First-principles data

Calculations on TlLaSe2 [P6_3/mmc, #194] with r²SCAN+rVV10 yield an E_above_hull of 7 meV/atom, a cohesive energy per atom of 4.63 eV/atom, a ρ of 6.55 g cm⁻³ and a formation energy E_f calculated with spin–orbit coupling (SOC) of -1.601 eV/atom. With r²SCAN+U, we obtain for K8Co3O8 [C2/m, #12] an E_above_hull of 21 meV/atom and a ρ of 2.63 g cm⁻³. With r²SCAN+rVV10, we obtain for C4H7BF2N2O2 [P2_1/c, #14] an E_above_hull of 299 meV/atom, a cohesive energy per atom of 4.66 eV/atom and a ρ of 1.69 g cm⁻³. With r²SCAN+rVV10, we obtain for PaOCl [C2/m, #12] an E_above_hull of 34 meV/atom, a cohesive energy per atom of 6.56 eV/atom, a ρ of 7.58 g cm⁻³ and a formation energy E_f calculated with spin–orbit coupling (SOC) of -2.877 eV/atom. With DFT-r2SCAN, we obtain for Ag2TaV2S6 [P-1, #2] an E_above_hull of 33 meV/atom, a cohesive energy per atom of 4.62 eV/atom, a ρ of 5.25 g cm⁻³ and a formation energy E_f calculated with spin–orbit coupling (SOC) of -0.909 eV/atom. Calculations on Na3Li2I3Br2 [I4/mmm, #139] with r²SCAN+rVV10 yield an E_above_hull of 37 meV/atom, a cohesive energy per atom of 2.94 eV/atom, a ρ of 3.50 g cm⁻³ and a formation energy E_f calculated with spin–orbit coupling (SOC) of -1.531 eV/atom. With r²SCAN+rVV10, we obtain for Tl2AgBiBr6 [P2_1/c, #14] an E_above_hull of 12 meV/atom, a cohesive energy per atom of 2.75 eV/atom, a ρ of 6.30 g cm⁻³ and a formation energy E_f calculated with spin–orbit coupling (SOC) of -0.743 eV/atom. With r²SCAN+rVV10, we obtain for Rb2PbHg2Se4 [C2/m] an E_above_hull of 16 meV/atom, a cohesive energy per atom of 2.66 eV/atom, a ρ of 6.59 g cm⁻³ and a formation energy E_f calculated with spin–orbit coupling (SOC) of -0.749 eV/atom.